Simulation summary

## tetragonal Ni3Pt4 in I4/mmm, compare: mixture
RPBE results
GGA-RPBE energy gap: 0.00 eV